Computed values

According to Boltzmann equation in the hybrid HSE06+D3, Mg2In2S5 (P-3m1) (temperature: 300) has a mean lattice thermal conductivity at 300 K by the Boltzmann equation in HSE06 of 6.87 W/(m K), a lattice thermal conductivity in its worst direction at 300 K by the Boltzmann equation in HSE06 of 1.84 W/(m K), a ratio of the best direction's lattice thermal conductivity to the worst's at 300 K by the Boltzmann equation in HSE06 of 5.10, a mean width of the phonons, as a share of their frequency, at 300 K by the Boltzmann equation in HSE06 of 2.14 % and a share of the lattice thermal conductivity that is tunnelling between modes at 300 K by the Boltzmann equation in HSE06 of 2.66 %.